DFT results

- Mg2Ir3Si in R-3m: r²SCAN mean Bader basin volume (Mg) 5.6 Å³, mean Bader basin volume (Ir) 23.8 Å³, mean Bader basin volume (Si) 10.3 Å³
- Pd8ZnP2 in C2/m: r²SCAN resistivity times mean free path along worst axis 22.6 ×10⁻¹⁶ Ω m²
- CrAl6 in Cmcm: r²SCAN bulk modulus 92 GPa
- MgSc2SnO6 in R3: r²SCAN electronic permittivity 3.99, ionic permittivity 9.99, refractive index 2.00, birefringence 0.054, reflectance below the gap 0.111, electronic polarisability 13.7 Å³ per formula unit
- MgNiCu2 in P4/mmm: r²SCAN quadrupole coupling size (Ni) 8.71 MHz, highest NQR line (Ni) 4.35 MHz, field gradient Vzz (Cu) 3.07 ×10²¹ V/m², field gradient's asymmetry (Cu) 0.87, quadrupole coupling size (Cu) 16.3 MHz, highest NQR line (Cu) 9.12 MHz
- NbGaF6 in P312, under biaxial strain of +0.8% in the (0001) plane: r²SCAN (remark: doubtful: it relaxed to a cell whose proportions differ from the given one's by over 8%) lowest optical phonon at the zone centre (negative if imaginary) -53.24 cm⁻¹, mean electronic relative permittivity 2.519, long-wavelength refractive index (mean over directions) 1.587, birefringence (extraordinary less ordinary index) 0.066
- TlIBr6 in P-1: RS-DDH computed smallest direct gap 3.067 eV
- Pb3Bi2S6 in Cmcm: r²SCAN formation energy -0.55 eV/atom
- Rb2AgSb in Cmcm, 121Sb Mössbauer spectroscopy: r2SCAN+rVV10 isomer shift against InSb (Sb) 1.08 mm/s, quadrupole coupling (Sb) 4.03 mm/s, field gradient Vzz (Sb) -9.20 ×10²¹ V/m², field gradient's asymmetry (Sb) 0.71
- MgP6N12H4 in Cmce: r²SCAN percent change of axes for 1 percent of volume (a) 0.31, percent change of axes for 1 percent of volume (b) 0.25, percent change of axes for 1 percent of volume (c) 0.45
- InGaAlN3 in P3m1: PET-MAD-S 1.6+D3(BJ) (machine-learned potential) volume 12.3 Å³/atom
- Y5Au2Bi in I4/mcm: r²SCAN resistivity times mean free path along worst axis 32.0 ×10⁻¹⁶ Ω m²